Task: estimate the r²SCAN result for Cu4S3 in R-3m.
Answer: total spin moment 0.00 μB/formula unit

Q: What does GGA-PBEsol give for Fe$_{3}$Si in I4/mmm, no. 139?
A: The magnetic moment is 4.74 μB per formula unit.

Q: What does GGA-PBE give for Cu$_{2}$WO$_{4}$ in I4$_{1}$/amd, no. 141?
A: The total spin moment per formula unit is 0.00 μB.

Q: What does r²SCAN+rVV10 give for Cs2TlBr5 in Pnma?
A: The net magnetic moment is 0.00 μB/formula unit.